DFT results

## triclinic C8H21NO4S (P-1)
r2SCAN+rVV10 results
mean Bader basin volume (C): 8.6 Å³
mean Bader basin volume (H): 5.9 Å³
mean Bader basin volume (O): 17.0 Å³
mean Bader basin volume (N): 10.0 Å³
mean Bader basin volume (S): 3.7 Å³

## monoclinic BaMnCl6 (C2/c)
r2SCAN+U+rVV10 results
mean Bader basin volume (Ba): 25.2 Å³
mean Bader basin volume (Mn): 8.3 Å³
mean Bader basin volume (Cl): 28.8 Å³

## triclinic RbPuH2Br8 (P-1)
r2SCAN+rVV10 results
mean Bader basin volume (Rb): 29.8 Å³
mean Bader basin volume (Pu): 17.9 Å³
mean Bader basin volume (H): 4.9 Å³
mean Bader basin volume (Br): 37.6 Å³

## monoclinic C8H2Cl2O4Zn (P21/c)
r2SCAN+rVV10 results
mean Bader basin volume (Zn): 10.2 Å³
mean Bader basin volume (H): 6.4 Å³
mean Bader basin volume (C): 8.5 Å³
mean Bader basin volume (O): 14.7 Å³
mean Bader basin volume (Cl): 31.9 Å³